DFT results

compound	symmetry	case	experimental value	theory	calculated band gap [eV]
trigonal TaNbSi3C5	#156	at a pressure of 6 GPa	-	HISS+SOC	0.00
tetragonal Sr4GaAs4	#137	-	-	r²SCAN+rVV10	0.00
monoclinic Mg4Zr4CuPd7	#8	-	-	HSE06	0.00
SbNbO4	P21/c	-	SbNbO4 (Pna21): band gap 3.12 eV (powder)	r2SCAN	2.57
triclinic C15H15N5O4	#2	-	-	HSE06	2.08
triclinic SrCa7Mn7TiO21	#1	-	-	HSE06	0.00
tetragonal Ca2MgO2Br2	#139	-	-	r²SCAN+rVV10	4.52
tetragonal Cr2PdPt9	#123	-	-	r2SCAN	0.00
BaWN3	P1	-	-	r2SCAN	1.49
hexagonal lead(II) oxide (PbO)	#186	-	PbO (phase not stated): band gap 2.8 eV	HSE06	2.28
monoclinic GaZrBr7	#7	-	-	r²SCAN+rVV10	3.33
orthorhombic Mg2CdS2Se(010) slab	#36	t_film = 7.1 Å	-	LDA	2.38
trigonal Bi2Ge2Se5	#164	-	-	HSE06	0.79
tetragonal NbTi3C2N2	#139	constrained to the HfTi3C2N2 lattice	-	HISS	0.00
tetragonal MgGa2SnAs4	#121	-	-	HSE06	1.17
orthorhombic gadolinium tantalate (GdTaO4)	#36	-	-	HSE06	5.09